* NbCu3 (space group Pm-3m): MACE-MPA-0 (machine-learned potential) conventional cell volume 57.53 Å³, number of formula units Z 1
* Ba3Rh4Si16 (space group I4/mmm): r2SCAN conventional cell volume (Z = 2) 855.1 Å³, volume per atom 18.59 Å³
* YSc2MgGa4 (space group R-3m): r2SCAN cell volume (hexagonal axes) 474.0 Å³, number of formula units Z 3
* TiWO5 (space group Pmm2): PBEsol unit-cell volume (Z = 2) 182.9 Å³, volume per atom 13.06 Å³
* Cu2InAlO4 (space group P2/m): LDA volume of the conventional unit cell (8 atoms) 91.17 Å³
* K2CuCoF6 (space group P42/mcm): r²SCAN+U volume of the conventional unit cell (20 atoms) 264.0 Å³
* BaCu2O2 (space group I41/amd): r2SCAN cell volume 329.4 Å³, number of formula units Z 4, volume per atom 16.47 Å³
* LiLuO2 (space group I41/amd): HSE06 unit cell volume (Z = 4) 193.1 Å³
* chalcopyrite cadmium tin diphosphide: PBE unit cell volume (16 atoms) 418.9 Å³
* InTaF6 (space group R-3): r2SCAN cell volume V (hexagonal axes) 390.2 Å³, number of atoms in the cell 24
* Al4NAs2Sb (space group I-4): r2SCAN unit-cell volume 323.1 Å³, number of atoms in the cell 16
* LuScO2 (space group R-3m): r2SCAN cell volume V (hexagonal axes, 12 atoms) 190.3 Å³, volume per atom 15.86 Å³